PbCo(TeO₃)₂ (space group P2₁/c) by r2SCAN+U -> magnetic moment per atom 0.00 μB/atom